DFT results

- ScPtSi$_2$ in Cmcm: r²SCAN single-crystal elastic constant C44 64.5 GPa, single-crystal elastic constant C55 68.8 GPa, single-crystal elastic constant C66 62.0 GPa
- Sc$_3$CoAu$_2$ in P4/mmm: PBEsol wavenumber of the lowest-lying optical phonon at the Brillouin zone centre (negative if imaginary) 54.74 1/cm
- P6$_3$22 BaAl$_2$O$_4$ (0001) with a Pbcn Mo$_2$C (010) overlayer: r2SCAN+rVV10 (remark: this method failed a lab check: work of separation) work of separation (WoS) 2.12 J/m^2
- IrO$_3$ in R$\bar{3}$c: r²SCAN G 102 GPa, elastic modulus (E) 244 GPa, Poisson ratio (ν) 0.19, density 9.37 g/cm3, B 130 GPa, Ranganathan–Ostoja-Starzewski anisotropy index 1.5